[experimental] MnAs (hexagonal, P63/mmc, 4 atoms per cell, X-ray diffraction): volume of the conventional unit cell = 69.65 Å³